{"compound": "Ac2CuIrO8", "space_group": "#2", "method": "r2SCAN", "unit cell volume (Z = 1) [Å³]": 192.6, "volume per atom [Å³]": 16.05}
{"compound": "AuZn2Ga", "space_group": "P4/mmm", "method": "PBEsol+D3(BJ)", "cell volume (4 atoms) [Å³]": 59.79}
{"compound": "Cs2Ni3P2I2", "space_group": "#42", "method": "PET-OMAD-S (machine-learned potential)", "unit-cell volume [Å³]": 1022, "number of atoms in the cell": 36}
{"compound": "SiC2N4", "space_group": "#224", "method": "HSE06", "unit cell volume [Å³]": 292.2, "number of formula units Z": 2}
{"compound": "strontium magnesium fluoride", "space_group": "#123", "method": "r2SCAN", "conventional cell volume (6 atoms) [Å³]": 78.05}
{"compound": "sodium nitrite", "space_group": "#44", "method": "r2SCAN", "volume of the unit cell [Å³]": 102.2, "number of atoms in the cell": 8, "volume per atom [Å³]": 12.78}
{"compound": "Cs5RbIn2Bi2As2", "space_group": "#8", "method": "r2SCAN+rVV10", "cell volume [Å³]": 2068, "number of formula units Z": 4}
{"compound": "Mo4P3Te2", "space_group": "#160", "method": "optB88-vdW", "conventional cell volume (hexagonal axes, 27 atoms) [Å³]": 491.9, "volume per atom [Å³]": 18.22}
{"compound": "YScZr", "space_group": "I4mm", "method": "SevenNet-l3i5 (machine-learned potential)", "volume of the conventional unit cell [Å³]": 158.4, "number of formula units Z": 2, "volume per atom [Å³]": 26.39}
{"compound": "Ta5CoRu5Pt", "space_group": "Imm2", "method": "r2SCAN", "unit cell volume (24 atoms) [Å³]": 365.3}
{"compound": "AlB5N6", "space_group": "P-62m", "method": "rev-vdW-DF2", "unit-cell volume (12 atoms) [Å³]": 114.2}
{"compound": "NiAg3", "space_group": "#12", "method": "HSE06", "remark": "doubtful", "unit cell volume (Z = 2) [Å³]": 131.8}
{"compound": "KWMo2Te3", "space_group": "#11", "method": "r2SCAN", "volume of the unit cell [Å³]": 384.4, "number of formula units Z": 2}
{"compound": "Hf4C3N", "space_group": "#221", "method": "SevenNet-0 (machine-learned potential)", "unit-cell volume (8 atoms) [Å³]": 98.69}
{"compound": "Zr2N2O", "space_group": "#8", "method": "PBEsol", "volume of the unit cell (Z = 6) [Å³]": 358.2, "volume per atom [Å³]": 11.94}
{"compound": "NpSn2Ge", "space_group": "P4/mmm", "method": "r2SCAN", "volume of the unit cell (4 atoms) [Å³]": 94.04}